DFT results

1. LaAl3Ge3 (R-3): r2SCAN+rVV10 unit cell volume (hexagonal axes) 978.6 Å³, number of atoms in the cell 42
2. orthorhombic ordered In0.125Ga0.125Sc0.75N (No. 42): PET-MAD-S 1.6 (machine-learned potential) unit cell volume (64 atoms) 846.0 Å³
3. triclinic iron hafnium tin oxide Fe2HfSnO6 (No. 1): r2SCAN+U unit cell volume 116.5 Å³, number of formula units Z 1, volume per atom 11.65 Å³
4. monoclinic Sc6GeS3 (No. 11): r2SCAN unit cell volume 396.6 Å³, number of atoms in the cell 20, volume per atom 19.83 Å³
5. tetragonal gadolinium platinum palladium arsenide GdPtPdAs2 (No. 129): PBE+U unit cell volume 194.7 Å³, number of atoms in the cell 10, volume per atom 19.47 Å³
6. rhombohedral ordered Ge1.5Si0.5Te3 (No. 148): r2SCAN+rVV10 unit cell volume (hexagonal axes, 120 atoms) 4037 Å³, volume per atom 33.64 Å³
7. trigonal potassium barium rhodium arsenide KBa6Rh2As (No. 164): r2SCAN unit cell volume 494.7 Å³, number of formula units Z 1
8. trigonal strontium zinc fluoride SrZn2F6 (No. 162): HSE06 unit cell volume 129.3 Å³, number of formula units Z 1
9. monoclinic Ba3LiZn2Cd3Ga6 (No. 5): PET-OMAD-S (machine-learned potential) unit cell volume (Z = 2) 690.7 Å³, volume per atom 23.02 Å³
10. Ti3Au (Cmcm): r2SCAN unit cell volume 269.4 Å³, number of atoms in the cell 16, volume per atom 16.84 Å³
11. rhombohedral silver bismuth chloride AgBiCl6 (No. 148): r2SCAN+rVV10 unit cell volume (hexagonal axes) 616.3 Å³, number of formula units Z 3
12. monoclinic barium iron oxide Ba2FeO4 (No. 14): r2SCAN unit cell volume 472.6 Å³, number of atoms in the cell 28, volume per atom 16.88 Å³
13. trigonal Nb2Mo2CO3 (No. 156): vdW-DF unit cell volume (Z = 1) 93.35 Å³, volume per atom 11.67 Å³
14. orthorhombic intermetallic IrNi3 (No. 25): PBEsol unit cell volume 46.02 Å³, number of atoms in the cell 4
15. rhombohedral Mg6TeSeO12 (No. 148): MACE-MPA-0 (machine-learned potential) unit cell volume (hexagonal axes) 661.8 Å³, number of atoms in the cell 60
16. cubic Si4SnGe3 (No. 215): PBEsol unit cell volume 180.9 Å³, number of formula units Z 1